When CsK2TiBr6 (P1) is calculated with r2SCAN+U+rVV10, the unit cell volume is 377.2 Å³ and the number of atoms in the cell is 10.
We ran r²SCAN on Ni₂CoSe₄ (#74) and found that its conventional cell volume is 480.8 Å³ and its number of formula units Z is 4.
When Mg2HgSeTe2 (P1) is calculated with HSE, the unit cell volume (Z = 1) is 190.5 Å³.
When zinc-blende AlP (F-43m) is calculated with PET-MAD (a learned potential that was trained on r2SCAN), at its own relaxed structure and not DFT's, the unit cell volume is 164.2 Å³, the number of atoms in the cell is 8 and the volume per atom is 20.52 Å³.
We ran r2SCAN+rVV10 on Cs₃La₂DyTe₆ (#12) and found that its unit cell volume (24 atoms) is 994.8 Å³ and its volume per atom is 41.45 Å³.
We ran LDA on Ge₂Sb₂S₅ (#8) and found that its unit cell volume is 395.2 Å³, its number of formula units Z is 2 and its volume per atom is 21.96 Å³.
When PtInSi₂ (#11) is calculated with r²SCAN, the cell volume is 1544 Å³ and the number of atoms in the cell is 80.
When Rb2ZnSe2 (Ibam) is calculated with AM05, the unit-cell volume (Z = 4) is 648.9 Å³.
When PdRuSi (Amm2) is calculated with PET-OMat-S (machine-learned potential), the unit cell volume is 255.1 Å³, the number of formula units Z is 6 and the volume per atom is 14.17 Å³.
When Li₂InN (#63) is calculated with LDA (remark: doubtful: it relaxed to a cell whose proportions differ from the given one's by over 8%), the cell volume V (Z = 4) is 200.4 Å³ and the volume per atom is 12.52 Å³.
When burnt lime (CaO) (#194) is calculated with PET-OMat-S+D3(BJ) (machine-learned potential), the cell volume V is 54.71 Å³ and the number of atoms in the cell is 4.
When MoGeSi (#63) is calculated with r²SCAN, the unit cell volume is 171.0 Å³, the number of atoms in the cell is 12 and the volume per atom is 14.25 Å³.
When CsRbMgMnF₆ (#47) is calculated with mBEEF, the unit-cell volume (10 atoms) is 152.5 Å³ and the volume per atom is 15.25 Å³.
When C₁₄H₆Mn₂O₆ (#2) is calculated with r2SCAN+rVV10, the unit cell volume (Z = 1) is 319.5 Å³ and the volume per atom is 11.41 Å³.
When Na₂ZnSiTe₄ (#82) is calculated with MS0, the unit-cell volume (16 atoms) is 530.9 Å³.
We ran GGA-PBEsol on B1 aluminium nitride and found that its unit cell volume is 66.17 Å³, its number of atoms in the cell is 8 and its volume per atom is 8.272 Å³.